1. MgAg8Au2 (C2/m): DFT (r2SCAN) energy above hull 52 meV/atom, cohesive energy 2.95 eV/atom, states at Fermi level 0.26 per eV per atom, unenhanced Sommerfeld coefficient 6.8 mJ/(mol K²), density 11.14 g/cm³, formation energy with spin-orbit coupling -0.082 eV/atom
2. AuNiNb (C2/m, no. 12): DFT (r2SCAN) energy above hull 45 meV/atom, cohesive energy 5.01 eV/atom, states at Fermi level 0.56 per eV per atom, unenhanced Sommerfeld coefficient 3.96 mJ/(mol K²), density 12.81 g/cm³, formation energy with spin-orbit coupling -0.199 eV/atom
3. Nb₆TaTi (Amm2, no. 38): DFT (r2SCAN) energy above hull 16 meV/atom, cohesive energy 6.39 eV/atom, states at Fermi level 1.38 per eV per atom, unenhanced Sommerfeld coefficient 26.00 mJ/(mol K²), density 9.11 g/cm³, formation energy with spin-orbit coupling 0.013 eV/atom
4. CdPd₄Sc₃ (R-3m, no. 166): DFT (r2SCAN) energy above hull 0.0 meV/atom, cohesive energy 4.53 eV/atom, states at Fermi level 0.61 per eV per atom, unenhanced Sommerfeld coefficient 11.60 mJ/(mol K²), density 7.96 g/cm³